formula, symmetry, method, result
CaNpO6Ti, "P-31c, No. 163", r2SCAN shifted to the HSE06 gap, ordinary index n_o at 589 nm (E ⊥ c) 2.24; n_c(589 nm) 1.96
AcAs2Li2Na, "P-3m1, No. 164", r2SCAN shifted to the HSE06 gap, ordinary index n_o at 589 nm (E ⊥ c) 3.85; n_c(589 nm) 3.63
F2O2U, "R-3m, No. 166", r2SCAN+rVV10 shifted to the HSE06 gap, ordinary index n_o at 589 nm (E ⊥ c) 1.59; n_c(589 nm) 1.90
Sr3LaV2O8, Amm2, r2SCAN+U shifted to the HSE06 gap, a-axis refractive index at 589 nm 1.05; refractive index at 589 nm for light polarized along b 1.11; n_c(589 nm) 2.18